Simulation summary

[DFT-r2SCAN] cubic UPu3P4 [#221]: distance to the convex hull = 0.0 meV per atom, E_coh = 5.07 eV/atom, N(EF) = 0.82 per eV per atom, unenhanced Sommerfeld coefficient γ = 15.44 mJ/(mol K²), ρ = 9.69 g/cm3, ΔHf (incl. SOC) = -1.491 eV/atom
[r²SCAN+rVV10] amorphous Al2O3-TiO2 (36.1 mol% TiO2, balance Al2O3) (remark: a learned potential made the glass): S_vib at T = 300 K = 1.67 k_B per atom, zero-point energy per atom = 87.3 meV per atom
[DFT-r2SCAN] YbNiIn4 [Cmcm]: distance to the convex hull = 5 meV per atom, E_coh = 3.11 eV/atom, N(EF) = 0.46 per eV per atom, unenhanced Sommerfeld coefficient γ = 6.54 mJ/(mol K²), ρ = 8.73 g/cm3, ΔHf (incl. SOC) = -0.399 eV/atom
[r²SCAN+rVV10] amorphous Y3Al5O12 (remark: a learned potential made the glass): S_vib at T = 300 K = 1.98 k_B per atom, zero-point energy per atom = 79.3 meV per atom
[DFT-r2SCAN] orthorhombic Ti4V3Ni5 [#38]: distance to the convex hull = 43 meV per atom, E_coh = 4.95 eV/atom, N(EF) = 0.99 per eV per atom, unenhanced Sommerfeld coefficient γ = 28.0 mJ/(mol K²), ρ = 6.67 g/cm3
[r²SCAN+rVV10] amorphous Si0.79Ti0.21O2 (remark: a learned potential made the glass; the cells have voids): S_vib at T = 300 K = 1.82 k_B per atom, zero-point energy per atom = 98.8 meV per atom
[r²SCAN+rVV10] orthorhombic AuPClF3 [#62]: S_vib(50 K) = 36.6 J/(mol K), S_vib(100 K) = 78.6 J/(mol K), S_vib(200 K) = 141.0 J/(mol K), S_vib(298 K) = 185.4 J/(mol K), S_vib(600 K) = 276.0 J/(mol K), S_vib(1000 K) = 348.6 J/(mol K)
[r²SCAN+rVV10] tetragonal Sr2Pd3Bi4 [#139]: distance to the convex hull = 0.0 meV per atom, E_coh = 3.71 eV/atom, N(EF) = 0.40 per eV per atom, unenhanced Sommerfeld coefficient γ = 8.55 mJ/(mol K²), ρ = 9.30 g/cm3, ΔHf (incl. SOC) = -0.629 eV/atom
[DFT-r2SCAN] hexagonal La2Si [#189]: distance to the convex hull = 6 meV per atom, E_coh = 4.77 eV/atom, N(EF) = 0.84 per eV per atom, unenhanced Sommerfeld coefficient γ = 5.91 mJ/(mol K²), ρ = 5.75 g/cm3
[r²SCAN, harmonic] monoclinic BaGa4O7 [#15]: upper bound over lower bound of the lowest forbidden phonon frequency range (DFT-r2SCAN, 1 if there is none) = 1.11, zero-point vibrational energy (ZPVE) from the r2SCAN meta-GGA = 66.5 meV per atom, r²SCAN-calculated S_vib at 298 K = 259 J/(mol K)
[PBEsol+DMFT] tetragonal Co2Ag3Al3 [#123], at 2.5 GPa: electronic specific-heat coefficient γ = 18.736 mJ/(mol K²)
[r²SCAN, quasi-harmonic to first order, at constant pressure, with the electrons' part, if any] Zr3NbC4 [R-3m]: CP (r²SCAN, T = 300 K) = 153.6 J/(mol K)
[PBEsol+DMFT] cubic ScAuPd4 [#216]: electronic specific-heat coefficient γ = 9.456 mJ/(mol K²)
[PBEsol+DMFT] monoclinic Zr3Ti2VCu2 [#5]: electronic specific-heat coefficient γ = 36.104 mJ/(mol K²)
[PBEsol+DMFT] tetragonal Mn2FeCoAl8 [#139]: electronic specific-heat coefficient γ = 71.54 mJ/(mol K²)
[PBEsol+DMFT] YRu [Pm-3m]: electronic specific-heat coefficient γ = 3.452 mJ/(mol K²)
[DFT-r2SCAN] cubic VMo3 [#225]: distance to the convex hull = 3 meV per atom, E_coh = 5.49 eV/atom, N(EF) = 0.50 per eV per atom, unenhanced Sommerfeld coefficient γ = 4.72 mJ/(mol K²), ρ = 9.38 g/cm3
[DFT-r2SCAN] rhombohedral KRhF6 [#148]: S_vib(50 K) = 34.4 J/(mol K), S_vib(100 K) = 85.6 J/(mol K), S_vib(200 K) = 168.8 J/(mol K), S_vib(298 K) = 231.2 J/(mol K), S_vib(600 K) = 356.0 J/(mol K), S_vib(1000 K) = 455.2 J/(mol K)
[DFT-r2SCAN] V3MoAl [P-1]: distance to the convex hull = 100 meV per atom, E_coh = 4.79 eV/atom, N(EF) = 0.78 per eV per atom, unenhanced Sommerfeld coefficient γ = 9.25 mJ/(mol K²), ρ = 6.50 g/cm3
[DFT-r2SCAN] tetragonal Sc4NbGa3 [#140]: distance to the convex hull = 0.0 meV per atom, E_coh = 4.47 eV/atom, N(EF) = 0.40 per eV per atom, unenhanced Sommerfeld coefficient γ = 7.60 mJ/(mol K²), ρ = 5.19 g/cm3
[DFT-r2SCAN] cubic Ca3Cu6Zn2 [#229]: distance to the convex hull = 34 meV per atom, E_coh = 3.10 eV/atom, N(EF) = 0.47 per eV per atom, unenhanced Sommerfeld coefficient γ = 12.3 mJ/(mol K²), ρ = 5.49 g/cm3
[self-consistent phonons (a learned potential corrected by r²SCAN+rVV10, on DFT's structure as the potential relaxed it when warm)] cubic CoAsTe [#198], temperature: 300: vibrational entropy at 300 K by SCPH in a potential corrected to r2SCAN = 87.3 J/(mol K), dynamical stabilization temperature (SCPH, r2SCAN-corrected potential) = 0.0 K, degree of anharmonicity σ at 300 K from SCPH with a machine-learned potential corrected to r2SCAN, neglecting zero-point vibrations = 0.14
[DFT-r2SCAN] tetragonal La2Zn3Ga5 [#115]: distance to the convex hull = 30 meV per atom, E_coh = 3.21 eV/atom, N(EF) = 0.28 per eV per atom, unenhanced Sommerfeld coefficient γ = 6.5 mJ/(mol K²), ρ = 6.93 g/cm3
[r²SCAN+rVV10, harmonic, at constant volume] monoclinic LiBiBr4 [#12]: Cv (r2SCAN, harmonic, T = 298 K) = 145.2 J/(mol K)